Calculations on a (0001)-oriented surface of CoPdSb2 in P-3m1, trigonal (outermost layer a half layer of Pd, subsurface Sb) with r2SCAN meta-GGA yield an out-of-plane displacement of outer palladium atoms (positive away from the slab centre) of -0.19 Å.